First-principles data

CoCrWO6 (space group P4_2nm)
functional: r2SCAN+U
elastic constant (C11): 293 GPa
elastic constant (C12): 204 GPa
elastic constant (C13): 140 GPa
elastic constant (C33): 462 GPa
elastic constant (C44): 127 GPa
elastic constant (C66): 234 GPa

usovite-type Ba2CaCuCr2F14
functional: r2SCAN+U
elastic constant (C46): 0.1 GPa

Cd3BeTe4 (space group I-42m)
functional: r2SCAN+rVV10
elastic constant (C11): 62.5 GPa
elastic constant (C12): 38.8 GPa
elastic constant (C13): 38.9 GPa
elastic constant (C33): 60.8 GPa
elastic constant (C44): 24.2 GPa
elastic constant (C66): 24.8 GPa

Rh4IrPt7 (space group P-3m1)
functional: r2SCAN
elastic constant (C11): 420 GPa
elastic constant (C12): 230 GPa
elastic constant (C13): 202 GPa
elastic constant (C33): 447 GPa
elastic constant (C44): 98.1 GPa
elastic constant (C14): 20.3 GPa

ErZn3 (space group Pnma)
functional: r2SCAN
elastic constant (C44): 47.3 GPa
elastic constant (C55): 50.9 GPa
elastic constant (C66): 66.0 GPa

EuCrO4 (space group I4_1/amd)
functional: r2SCAN
elastic constant (C11): 171 GPa
elastic constant (C12): 24.4 GPa
elastic constant (C13): 56.0 GPa
elastic constant (C33): 223 GPa
elastic constant (C44): 37.8 GPa
elastic constant (C66): 7.2 GPa

ScTi2Al3 (space group Imma)
functional: r2SCAN
elastic constant (C11): 158 GPa
elastic constant (C12): 71.2 GPa
elastic constant (C13): 74.1 GPa
elastic constant (C22): 162 GPa
elastic constant (C23): 72.7 GPa
elastic constant (C33): 155 GPa

Y2Sc3Rh2 (space group C2/m)
functional: r2SCAN
elastic constant (C46): 3.8 GPa

Ti11Se4 (space group C2/m)
functional: r2SCAN
elastic constant (C44): 92.6 GPa
elastic constant (C55): 71.0 GPa
elastic constant (C66): 74.7 GPa
elastic constant (C15): 0.0 GPa
elastic constant (C25): 3.2 GPa
elastic constant (C35): -2.9 GPa

SrNi2Si (space group R-3m)
functional: r2SCAN
elastic constant (C11): 198 GPa
elastic constant (C12): 75.9 GPa
elastic constant (C13): 30.6 GPa
elastic constant (C33): 134 GPa
elastic constant (C44): 18.0 GPa
elastic constant (C14): 1.0 GPa

gamma-brass Au5Zn8
functional: r2SCAN
elastic constant (C11): 186 GPa
elastic constant (C12): 95.7 GPa
elastic constant (C44): 48.0 GPa

BaAu2GeTe2S2 (space group C2)
functional: r2SCAN+rVV10
elastic constant (C46): -3.7 GPa

Ti6Bi2As (space group P-62m)
functional: r2SCAN
elastic constant (C11): 174 GPa
elastic constant (C12): 101 GPa
elastic constant (C13): 81.7 GPa
elastic constant (C33): 158 GPa
elastic constant (C44): 58.5 GPa

TlCr2V3S8 (space group Cm)
functional: r2SCAN
elastic constant (C46): 9.9 GPa

Mn5Si (space group Cmmm)
functional: r2SCAN
elastic constant (C44): 97.1 GPa
elastic constant (C55): 106 GPa
elastic constant (C66): 95.0 GPa

Sr3La2CoFe4O15 (space group R-3m)
functional: r2SCAN+U
elastic constant (C11): 313 GPa
elastic constant (C12): 110 GPa
elastic constant (C13): 101 GPa
elastic constant (C33): 313 GPa
elastic constant (C44): 93.2 GPa
elastic constant (C14): 9.9 GPa

La6YAl2 (space group C2/m)
functional: r2SCAN
elastic constant (C11): 57.1 GPa
elastic constant (C12): 25.6 GPa
elastic constant (C13): 22.2 GPa
elastic constant (C22): 56.8 GPa
elastic constant (C23): 18.4 GPa
elastic constant (C33): 50.4 GPa

YScAu4 (space group P4/mmm)
functional: r2SCAN
elastic constant (C11): 150 GPa
elastic constant (C12): 101 GPa
elastic constant (C13): 89.7 GPa
elastic constant (C33): 222 GPa
elastic constant (C44): 44.4 GPa
elastic constant (C66): 79.8 GPa

MgHfNi2Bi2 (space group I-42d)
functional: r2SCAN
elastic constant (C11): 183 GPa
elastic constant (C12): 59.1 GPa
elastic constant (C13): 56.3 GPa
elastic constant (C33): 181 GPa
elastic constant (C44): 56.1 GPa
elastic constant (C66): 52.2 GPa

Sc6InAl5 (space group Immm)
functional: r2SCAN
elastic constant (C44): 91.6 GPa
elastic constant (C55): 11.5 GPa
elastic constant (C66): 91.9 GPa

LaRu2B2 (space group Fddd)
functional: r2SCAN
elastic constant (C44): 44.1 GPa
elastic constant (C55): 56.1 GPa
elastic constant (C66): 76.6 GPa

C16H28Co2N2O22P4 (space group P-1)
functional: r2SCAN+rVV10
elastic constant (C44): 12.7 GPa
elastic constant (C55): 15.9 GPa
elastic constant (C66): 20.8 GPa
elastic constant (C14): 8.0 GPa
elastic constant (C15): -8.8 GPa
elastic constant (C16): 9.6 GPa

ordered Ba0.5Sr0.5SbAs (space group Pm)
functional: r2SCAN+rVV10
elastic constant (C11): 69.6 GPa
elastic constant (C12): 31.2 GPa
elastic constant (C13): 30.5 GPa
elastic constant (C22): 87.7 GPa
elastic constant (C23): 10.0 GPa
elastic constant (C33): 67.2 GPa

Sr2EuSbO6 (space group P21/c)
functional: r2SCAN
elastic constant (C44): 70.4 GPa
elastic constant (C55): 60.6 GPa
elastic constant (C66): 70.9 GPa
elastic constant (C15): 1.2 GPa
elastic constant (C25): -5.1 GPa
elastic constant (C35): 4.9 GPa

Sr2Ir2In (space group C2/c)
functional: r2SCAN
elastic constant (C44): 32.8 GPa
elastic constant (C55): 38.5 GPa
elastic constant (C66): 33.7 GPa
elastic constant (C15): -17.7 GPa
elastic constant (C25): -1.9 GPa
elastic constant (C35): -2.1 GPa

Mg5Pt4Ge (space group P4/mmm)
functional: r2SCAN
remark: elastically unstable
elastic constant (C11): 93.4 GPa
elastic constant (C12): 140 GPa
elastic constant (C13): 93.3 GPa
elastic constant (C33): 133 GPa
elastic constant (C44): 67.5 GPa
elastic constant (C66): 73.8 GPa

Mg2NF (space group I4_1/amd)
functional: r2SCAN
elastic constant (C11): 225 GPa
elastic constant (C12): 121 GPa
elastic constant (C13): 62.2 GPa
elastic constant (C33): 136 GPa
elastic constant (C44): 88.3 GPa
elastic constant (C66): 129 GPa

MgCu4Zn2 (space group I4/mmm)
functional: r2SCAN
elastic constant (C11): 149 GPa
elastic constant (C12): 115 GPa
elastic constant (C13): 72.1 GPa
elastic constant (C33): 202 GPa
elastic constant (C44): 25.3 GPa
elastic constant (C66): 64.0 GPa

ScMnCu4In2 (space group P4/mmm)
functional: r2SCAN
elastic constant (C11): 197 GPa
elastic constant (C12): 33.9 GPa
elastic constant (C13): 93.1 GPa
elastic constant (C33): 137 GPa
elastic constant (C44): 80.8 GPa
elastic constant (C66): 21.1 GPa

Mo12Ga2AlSi (space group Pmmm)
functional: r2SCAN
elastic constant (C44): 115 GPa
elastic constant (C55): 115 GPa
elastic constant (C66): 115 GPa

Ca6SiBi2 (space group P-62m)
functional: r2SCAN+rVV10
elastic constant (C11): 68.9 GPa
elastic constant (C12): 27.5 GPa
elastic constant (C13): 19.3 GPa
elastic constant (C33): 68.3 GPa
elastic constant (C44): 30.6 GPa

SiP2Se6 (space group R3)
functional: r2SCAN+rVV10
elastic constant (C15): 1.8 GPa